GGA-PBE gives orthorhombic HfSnS4 [Imma] a unit cell volume (24 atoms) of 577.6 Å³.
rVV10 predicts that CI3F [Pnma] has a cell volume (Z = 4) of 615.0 Å³.
r²SCAN predicts that tetragonal InGa2AlP4 [P-42m] has a volume of the unit cell of 172.6 Å³, a number of atoms in the cell of 8 and a volume per atom of 21.57 Å³.
MACE-MPA-0 (machine-learned potential) predicts that trigonal NiTeSe [P3m1] has a unit cell volume of 63.13 Å³ and a number of atoms in the cell of 3.